monoclinic ordered Sr0.5Ca0.5WO4 (C2/m) by PBE0 → magnetic moment per atom 0.00 μB/atom
cubic Nb6TiPt intermetallic (Pm-3) by LDA (remark: doubtful: the average over energy may be far from the value at the Fermi level itself, and can even change the other way) → N(E) within ~0.2 eV of EF 1.428 states/eV per atom
trigonal Ra3Gd2MoO9 (radium gadolinium molybdenum oxide) (P-3m1) by r²SCAN shifted to the HSE06 gap → long-wavelength refractive index 2.12, high-frequency dielectric constant ε∞ 4.50, refractive index at a wavelength of 589 nm 2.19, long-wavelength Δn 0.002, Δn(589 nm) 0.004, νd 20
CaMg30HfO32 (P4/mmm) by r2SCAN → magnitude of ms(Hf) with SOC 0.43 μ_B
Pd5In3 on SiGe(001) by r²SCAN with HSE06 band edges (remark: this method failed its lab check) → Schottky barrier to the conduction band 0.72 eV, Schottky barrier to the valence band 0.32 eV
Rb2TiCl4F2 (C2/m) by r²SCAN+rVV10 → main component Vzz of the EFG tensor at Rb -0.56 ×10²¹ V/m², EFG asymmetry (Rb) 0.12, magnitude of e²qQ/h at the Rb site 1.79 MHz, highest zero-field quadrupole resonance frequency of the Rb nuclei 0.899 MHz, main component Vzz of the EFG tensor at Ti -8.96 ×10²¹ V/m², EFG asymmetry (Ti) 0.08
(102)-oriented tetragonal ordered BeTe0.5Se0.5 surface (I-42d) by r²SCAN+rVV10 → surface energy 0.62 J m-2
monoclinic NbReSe4 (niobium rhenium selenide) (Pm) by HISS+SOC → theoretical VBM–CBM gap 1.08 eV
sphalerite ZnTe by vdW-DF3-opt2 → theoretical VBM–CBM gap 1.10 eV [lab value: band gap 2.25 eV (sphalerite, at Γ)]
monoclinic Cu2HgSiTe2S2 (C2), V_Cu center, at the allowed chemical potentials that minimize its formation energy by r²SCAN with HSE06 band edges → defect formation energy at mid-gap 0.19 eV
monoclinic Ca2MnTiO6 (calcium manganese titanium oxide) (P21/c) by r2SCAN → ΔEf -3.05 eV atom⁻¹
rhombohedral Ca3Ru intermetallic (R-3m) by r2SCAN (remark: the magnetic order is undecided) → maximum local moment m_max 0.05 μ_B, μ0M 0.00 T, absolute spin polarisation at the Fermi level 2 %
Sr4Sc2C (I41/amd) by PET-MAD-S 1.6 (machine-learned potential) → mean atomic volume 35.3 Å3/atom
orthorhombic perovskite SrSnO3 (Pnma) by r²SCAN0 → theoretical VBM–CBM gap 5.01 eV [lab value: optical gap 4.06 eV (perovskite)]
clinopyroxene ZnSiO3 (C2/c), N_O center, frac. coords [0.14, 0.47, 0.47], Wyckoff symbol 8f by HSE06 → E(0/1+) - E_VBM 0.92 eV, E_CBM - E(0/1+) 4.62 eV, E(1-/0) - E_VBM 2.27 eV, E_CBM - E(1-/0) 3.28 eV
Si0.58Y0.37Al0.05O1.415N0.25 glass by r²SCAN+rVV10 (remark: a learned potential made the glass) → harmonic specific heat at 100 K 0.214 J/(g K), harmonic specific heat at 150 K 0.333 J/(g K), harmonic specific heat at 200 K 0.429 J/(g K), harmonic specific heat at 250 K 0.506 J/(g K), harmonic specific heat at room temperature 0.568 J/(g K), harmonic specific heat at 400 K 0.658 J/(g K)
monoclinic K3MoF7 (potassium molybdenum fluoride) (Cm) by r²SCAN+U → ΔEf -2.99 eV atom⁻¹
rhombohedral Y6NpO12 (yttrium neptunium oxide) (R-3) by r²SCAN+U → E_hull 0.0 meV/atom, density 6.00 g/cm^3
hexagonal Ba3N (barium nitride) (P63/mcm), neutral V_Ba center, Ba-rich conditions by r²SCAN+rVV10 → E_form 1.10 eV
Zr/BP(001) Schottky contact by r2SCAN → interfacial energy -0.715 J m-2
monoclinic RbAlBP2O8(OH) (P21/c) by r2SCAN → main component Vzz of the EFG tensor at B -0.24 ×10²¹ V/m², EFG asymmetry (B) 0.11, magnitude of e²qQ/h at the B site 0.238 MHz, highest zero-field quadrupole resonance frequency of the B nuclei 0.119 MHz
monoclinic BiSbCl8 (P21/c) by HSE06 → theoretical VBM–CBM gap 2.70 eV
Ti2Ta4Nb (P-1) by r2SCAN → ρ × λ (worst axis) 9.39 ×10⁻¹⁶ Ω m²
ZnRh2O4(111) (Fd-3m) contacted by AlB2(0001) (P6/mmm) by r²SCAN+rVV10 with HSE06 band edges (remark: this method failed a lab check: a barrier's change between two metals on one substrate) → Schottky barrier to the conduction band 0.629 eV, Schottky barrier to the valence band 2.31 eV